Computed values

SrZrAu₂ (space group P4/mmm) / PET-OMat-S (machine-learned potential) / bulk modulus B_0 64 GPa
Ti₄FeRu₃ (space group Pmmm) / r2SCAN / bulk modulus B_0 209 GPa
YScO2S (space group P21/m) / r2SCAN / bulk modulus B_0 82 GPa
Zr₂Ge (space group I4/mcm) / r2SCAN / bulk modulus B_0 127 GPa
Pd₂AuAl (space group P4/mmm) / HSE06 / bulk modulus B_0 158 GPa
W₂Ru₂GeSi₇ (space group P4mm) / MACE-MPA-0 (machine-learned potential) / bulk modulus B_0 215 GPa
CaTaB₄ (space group Pbam) / r2SCAN / bulk modulus B_0 184 GPa
TiTaAu4 (space group P4/mmm) / r2SCAN / bulk modulus B_0 163 GPa
Sc5Co4Sb (space group P4/mmm) / PBEsol / bulk modulus B_0 106 GPa
AuGeP (space group R3m) / r2SCAN / bulk modulus B_0 77 GPa
Sc2ZrNbN4 (space group R-3m) / r2SCAN / bulk modulus B_0 251 GPa
Ni₅Cu₄ (space group I4/mmm) / r2SCAN / bulk modulus B_0 194 GPa
Ti8CN4 (space group R-3m) / r2SCAN / bulk modulus B_0 206 GPa
HfZrO4 (space group P-4m2) / r2SCAN / bulk modulus B_0 195 GPa
NiV(BO₃)₂ (space group P-1) / r2SCAN+U / bulk modulus B_0 185 GPa
Mg3Y3RhAgCu (space group P-6) / PET-MAD-S 1.6 (machine-learned potential) / bulk modulus B_0 58 GPa